First-principles data

According to r2SCAN, tetragonal SrIrZn3 (P4/nmm, No. 129) has a strontium electric field gradient (V_zz) of 4.59 ×10²¹ V/m², an EFG asymmetry (Sr) of 0.00, an unsigned quadrupole coupling constant (QCC) of Sr of 33.9 MHz and a highest nuclear quadrupole resonance frequency of strontium of 5.65 MHz.
According to r2SCAN, orthorhombic Ba3Ag2In9 (Immm, No. 71) has a silver electric field gradient (V_zz) of -1.56 ×10²¹ V/m² and an EFG asymmetry (Ag) of 0.32.
According to r2SCAN, tetragonal YMgPd6 (P4/mmm, No. 123) has an yttrium electric field gradient (V_zz) of -0.48 ×10²¹ V/m², an EFG asymmetry (Y) of 0.00, a magnesium electric field gradient (V_zz) of -0.12 ×10²¹ V/m², an EFG asymmetry (Mg) of 0.00, an unsigned quadrupole coupling constant (QCC) of Mg of 0.557 MHz and a highest nuclear quadrupole resonance frequency of magnesium of 0.167 MHz.
According to r2SCAN+U, cubic Tl4MnPu3O12 (Im-3m, No. 229) has a thallium electric field gradient (V_zz) of 2.48 ×10²¹ V/m², an EFG asymmetry (Tl) of 0.13, a manganese electric field gradient (V_zz) of -0.094 ×10²¹ V/m², an EFG asymmetry (Mn) of 0.00, an unsigned quadrupole coupling constant (QCC) of Mn of 0.750 MHz and a highest nuclear quadrupole resonance frequency of manganese of 0.225 MHz.
At the r2SCAN level, CaYCu2 (P4/mmm) shows a calcium electric field gradient (V_zz) of -1.36 ×10²¹ V/m², an EFG asymmetry (Ca) of 0.00, an unsigned quadrupole coupling constant (QCC) of Ca of 1.34 MHz, a highest nuclear quadrupole resonance frequency of calcium of 0.287 MHz, an yttrium electric field gradient (V_zz) of 1.80 ×10²¹ V/m² and an EFG asymmetry (Y) of 0.00.
At the r2SCAN level, Ca3Th2ZrP6 (C2/m) shows a thorium electric field gradient (V_zz) of 6.03 ×10²¹ V/m², an EFG asymmetry (Th) of 0.08, an unsigned quadrupole coupling constant (QCC) of Th of 454 MHz, a highest nuclear quadrupole resonance frequency of thorium of 136 MHz, a zirconium electric field gradient (V_zz) of -0.41 ×10²¹ V/m² and an EFG asymmetry (Zr) of 0.90.
According to r2SCAN, tetragonal Sr2NiPt3Ge4 (P-4m2, No. 115) has a strontium electric field gradient (V_zz) of 1.72 ×10²¹ V/m², an EFG asymmetry (Sr) of 0.41, an unsigned quadrupole coupling constant (QCC) of Sr of 12.7 MHz, a highest nuclear quadrupole resonance frequency of strontium of 2.08 MHz, a nickel electric field gradient (V_zz) of 0.39 ×10²¹ V/m² and an EFG asymmetry (Ni) of 0.00.
At the r2SCAN level, KSO3Cl (Pnma) shows a potassium electric field gradient (V_zz) of -1.28 ×10²¹ V/m², an EFG asymmetry (K) of 0.75, an unsigned quadrupole coupling constant (QCC) of K of 1.86 MHz, a highest nuclear quadrupole resonance frequency of potassium of 1.02 MHz, a sulfur electric field gradient (V_zz) of 7.09 ×10²¹ V/m² and an EFG asymmetry (S) of 0.08.
At the r2SCAN level, monoclinic La3Ni2Si4 (C2/m, No. 12) shows a nickel electric field gradient (V_zz) of 1.97 ×10²¹ V/m², an EFG asymmetry (Ni) of 0.84, an unsigned quadrupole coupling constant (QCC) of Ni of 7.73 MHz and a highest nuclear quadrupole resonance frequency of nickel of 4.30 MHz.
According to r2SCAN, tetragonal Nb2Ru5SnB2 (P4/mbm, No. 127) has a niobium electric field gradient (V_zz) of 4.93 ×10²¹ V/m², an EFG asymmetry (Nb) of 0.81, an unsigned quadrupole coupling constant (QCC) of Nb of 38.1 MHz, a highest nuclear quadrupole resonance frequency of niobium of 6.00 MHz, a tin electric field gradient (V_zz) of 9.00 ×10²¹ V/m² and an EFG asymmetry (Sn) of 0.00.
According to r2SCAN, monoclinic Sc8Ni2Ru (C2/m, No. 12) has a nickel electric field gradient (V_zz) of -2.87 ×10²¹ V/m², an EFG asymmetry (Ni) of 0.92, an unsigned quadrupole coupling constant (QCC) of Ni of 11.2 MHz, a highest nuclear quadrupole resonance frequency of nickel of 6.37 MHz, a ruthenium electric field gradient (V_zz) of 4.83 ×10²¹ V/m² and an EFG asymmetry (Ru) of 0.27.
According to r2SCAN, hexagonal Mo5Ge3C (P6_3/mcm, No. 193) has a germanium electric field gradient (V_zz) of 11.2 ×10²¹ V/m², an EFG asymmetry (Ge) of 0.74, an unsigned quadrupole coupling constant (QCC) of Ge of 53.1 MHz, a highest nuclear quadrupole resonance frequency of germanium of 8.44 MHz, a carbon electric field gradient (V_zz) of -0.12 ×10²¹ V/m² and an EFG asymmetry (C) of 0.00.